## Cs1 I1 S3 (R3m)
DFT-PBEsol results
V/N: 30 Å^3/atom

## Mo5 Ru1 (P4/mmm)
DFT-r2SCAN results
V/N: 15 Å^3/atom